{"formula": "Mn4SnSb3", "sg": "P63/mmc", "xc": "DFT-r2SCAN", "crystal density [g/cm³]": 6.83, "decomposition energy ΔE_d (compound minus competing phases) [meV per atom]": 7, "cohesive energy [eV per atom]": 3.16, "DOS at E_F [per eV per atom]": 0.41}
{"formula": "Li2Ca(SO4)2", "sg": "C2/c", "xc": "DFT-r2SCAN", "crystal density [g/cm³]": 2.65, "cohesive energy [eV per atom]": 4.78}
{"formula": "Ca2Fe2RuO8", "sg": "C2", "xc": "DFT-r2SCAN", "crystal density [g/cm³]": 4.40, "cohesive energy [eV per atom]": 5.28}
{"formula": "NaBi(IO3)4", "sg": "P2_12_12", "xc": "r2SCAN+rVV10", "crystal density [g/cm³]": 5.90, "cohesive energy [eV per atom]": 3.14}